First-principles data

r2SCAN+rVV10 run on cubic CaO (100)/SiC (110) (F-43m) finished: work of separation = 1.21 J/m², shortest distance across = 1.69 Å, interface dipole = -2.92 eV
r2SCAN run on Sr5Ag2O8 [I4/mmm] finished: isochoric specific heat at 298 K = 0.407 J/(g K)
r2SCAN run on Sr-Zn-In-Ga compound Sr2Zn4In3Ga [P-4m2] finished: field gradient Vzz (Sr) = 2.20 ×10²¹ V/m², field gradient's asymmetry (Sr) = 0.12, quadrupole coupling size (Sr) = 16.2 MHz, highest NQR line (Sr) = 2.70 MHz, field gradient Vzz (Ga) = -4.51 ×10²¹ V/m², field gradient's asymmetry (Ga) = 0.00
r2SCAN+rVV10 with HSE06 band edges run on trigonal SrMg2Bi2 (10-11) covered by cubic KBr (100) finished: valence offset (film less substrate) = -4.55 eV, conduction offset (film less substrate) = 0.397 eV